DFT-r2SCAN predicts that MgReCO6 (space group P-1) has a ΔE_f of -1.9 eV/atom.

DFT-r2SCAN gives MoRuGa6 (space group Cmmm) a ΔE_f of -0.2 eV/atom.

DFT-PBE gives scheelite SrWO4 a ΔE_f of -2.7 eV/atom. In experiments on SrWO4 (I41/a), the formation enthalpy is -393 kcal/mol (298 K).

DFT-PBEsol predicts that TaAl (space group P4/mmm) has a ΔE_f of -0.2 eV/atom. Measurements on TaAl (phase not stated) find a formation enthalpy of -19.2 kcal/mol (298 K).

r2SCAN+rVV10 gives In3ICl2 (space group Cmcm) a ΔE_f of -0.8 eV/atom.

DFT-r2SCAN gives Cs2LuF5 (space group Amm2) a ΔE_f of -3.7 eV/atom.

DFT-r2SCAN gives MgRh3Te6 (space group P-31m) a ΔE_f of -0.5 eV/atom.

DFT-PBE gives LiYTe2 (space group P2_1/m) a ΔE_f of -1.3 eV/atom.

DFT-r2SCAN gives NbWO4 (space group P21) a ΔE_f of -2.4 eV/atom.

DFT-r2SCAN gives Li3NbO4 (space group Cmcm) a ΔE_f of -2.6 eV/atom.

DFT-r2SCAN predicts that KAg3TiTe4 (space group P-43m) has a ΔE_f of -0.6 eV/atom.

r2SCAN+rVV10 gives half-Heusler ZrIrAs a ΔE_f of -1.0 eV/atom.

r2SCAN+rVV10 predicts that Sn5Sb4Te3 (space group P-3m1) has a ΔE_f of -0.1 eV/atom.

r2SCAN+rVV10 gives Na2PbCl6 (space group P312) a ΔE_f of -1.5 eV/atom.

r2SCAN+rVV10 predicts that HgUO4 (space group Cmmm) has a ΔE_f of -2.3 eV/atom.

DFT-r2SCAN predicts that BaSr2UN4 (space group Fmm2) has a ΔE_f of -1.2 eV/atom.

r2SCAN+U gives Na2Ca3V2F12 (space group C2/m) a ΔE_f of -3.6 eV/atom.

PET-OMat-S (machine-learned potential) gives WRuN (space group P4/nmm) a ΔE_f of -0.1 eV/atom.

DFT-r2SCAN predicts that ordered Sr0.5Ca0.5H2 (space group P2_1/m) has a ΔE_f of -0.7 eV/atom.

DFT-r2SCAN predicts that KAsF6 (space group Fm-3m) has a ΔE_f of -2.6 eV/atom.

r2SCANh gives SrLa2F8 (space group P4/mmm) a ΔE_f of -4.4 eV/atom.

HSE06+D3 predicts that cubic perovskite TlMnCl3 (space group Pm-3m) has a ΔE_f of -1.6 eV/atom.

r2SCAN+rVV10 predicts that CaBeSiO4 (space group I-4) has a ΔE_f of -3.2 eV/atom.

PET-OMat-S (machine-learned potential) predicts that marcasite FeS2 has a ΔE_f of -0.5 eV/atom. When FeS2 (Pnnm) is measured, the formation enthalpy is -169.4 kJ/mol (marcasite, 298 K).